First-principles data

P-43m Cu3VS4(100) contacted by R-3m Y2C(10-14) by r²SCAN+rVV10 with HSE06 band edges (remark: this method failed a lab check: a barrier's change between two metals on one substrate) => n-type barrier height 0.51 eV, p-type barrier height 1.50 eV
Sr2Pt3Ga4Al (P-4m2) by r²SCAN => free-carrier plasma energy without interband screening 4.88 eV, minimum Drude plasma frequency over polarization directions 2.86 eV, lowest-energy plasmon 13.40 eV, plasmonic FOM (−Re ε/Im ε) at 633 nm 0.66, solar absorptivity of the opaque material 34 %, visible light transmittance of a 10 nm film 33 %
Mg2GeS4 (I-42m) by r²SCAN => highest lattice vibrational frequency 442 cm⁻¹, maximum longitudinal phonon frequency at the Gamma point 442 cm⁻¹, mean vibrational frequency 241 cm⁻¹, equivalent Debye temperature for the first phonon frequency moment 463 K, width of the largest phonon bandgap 0 cm⁻¹, zero-point energy 44.8 meV atom⁻¹
Ag2GeTe2S (Cmc21), at 1 GPa by GGA-PBEsol => lowest optical-branch frequency at the BZ center (negative for an imaginary mode) 22.86 cm⁻¹
Ga2SiTe (I-42d) by r²SCAN+rVV10 and r²SCAN => centre wavenumber of the strongest Raman band 337 cm⁻¹, percentage contribution of the strongest mode to the total integrated Raman intensity 38, Raman scattering efficiency of the most intense mode 2300 ×10⁻⁹ per cm per sr, summed Raman efficiency ΣS_i (all peaks) 6100 ×10⁻⁹ per cm per sr, average high-frequency dielectric constant ε∞ 12.21
Ag2CdPdCl6 (P1) by HSE06 => calculated minimum direct band gap 2.48 eV, calculated electronic band gap Eg with SOC included 2.27 eV
MgB12C2 (Imma), at 300 K by r²SCAN => ω at 50% κph accumulation 158 cm⁻¹, ω at 90% κph accumulation 419 cm⁻¹
huntite-type NdGa3(BO3)4, T = 300 K by r²SCAN => κL ∥ a (within one 100 nm grain) 3.9 W/mK, intragrain lattice thermal conductivity along b for a grain size of 100 nm 3.9 W/mK, c-axis lattice thermal conductivity of a single 100 nm grain 4.5 W/mK
Cs2Pb2TeS2 (C2/m) by r²SCAN+rVV10 => occupied Te 5s band centre relative to the VBM -9.70 eV, Te 5p electron count per atom (filled states) 4.9, occupied Te 5p band centre relative to the VBM -0.90 eV, S 3p electron count per atom (filled states) 4.8, occupied S 3p band centre relative to the VBM -2.27 eV
LaMg2TaN4 (Pmn21), hole-type charge carriers by HSE06+SOC => maximum S²σ/τ at room temperature 12 ×10¹⁰ W/(m K² s), maximum S²σ/τ at 600 K 28 ×10¹⁰ W/(m K² s), maximum S²σ/τ at 900 K 38 ×10¹⁰ W/(m K² s)
Li2AuAs (Cmcm) by r²SCAN => formation energy from the elements -0.64 eV/atom
Al2HfO5 glass, carbon in an interstitial position (C_i), averaged over sites, EF = E_VBM, μC = E(graphite) per atom by r²SCAN (remark: the same calculation in HSE06 failed its lab check; a learned potential made the glass) => defect formation energy (q = -2) 10.44 eV, defect formation energy (q = -3) 14.09 eV, defect formation energy (q = -4) 17.01 eV
Mn2FeGe3 (Cmmm) by HSE06 => calculated E_gap 0.00 eV
Na2Ag(CO3)2 (P21/c) by r²SCAN shifted to the HSE06 gap => calculated energy difference ΔE (absorption onset minus band gap) 0.28 eV, direct optical absorption coefficient α at λ = 589 nm 0.098 per μm, theoretical maximum power conversion efficiency of a 0.5 μm thick solar cell from direct absorption 11.2 %
La4SnTe3 (I4/mmm) by r²SCAN+rVV10 => volume per atom 34.2 A^3/atom
Zr3Rh4Al8 (Fm-3m) by r²SCAN => volume per atom 15.8 A^3/atom
Be2Sn2PAs3 (C2), biaxially strained by +3% in the (001) plane by GGA-PBEsol (remark: without LO-TO splitting) => highest optical phonon frequency at Γ 513 cm⁻¹
ordered Cd0.2Zn0.8Se (R3m), indium on the cadmium site (InCd) by r²SCAN with HSE06 band edges => (+1/0) thermodynamic transition level above the valence band edge 1.89 eV, (+1/0) thermodynamic transition level below the conduction band edge 0.02 eV
LiHoSe2 (R-3m) by r²SCAN => C11 104 GPa, C12 27.6 GPa, C13 20.4 GPa, C33 70.9 GPa, C44 19.5 GPa, C14 -3.1 GPa
Tb3CuSnS7 (P63), T = 300 K by r²SCAN => κL ∥ a (within one 100 nm grain) 0.78 W/mK, intragrain lattice thermal conductivity along b for a grain size of 100 nm 0.78 W/mK, c-axis lattice thermal conductivity of a single 100 nm grain 1.0 W/mK
LiSc2RuO6 (P21/c) by HSE06 => calculated minimum direct band gap 2.63 eV
Nb3In (P4/mmm) by r²SCAN => electric field gradient Vzz at In 4.52 ×10²¹ V/m², EFG asymmetry parameter η at the In site 0.00, absolute value of the nuclear quadrupole coupling constant of indium 84.3 MHz, highest-frequency In NQR line 14.1 MHz
Fr2B2S5 (Cmcm) by r²SCAN+rVV10 => E above hull 30 meV atom⁻¹, mass per unit volume 3.75 g/cm3, formation energy with SOC -0.895 eV/atom
Li2LaO6I (R-3), at 8 GPa by PET-OMat-S (machine-learned potential) => volume per atom 12.0 A^3/atom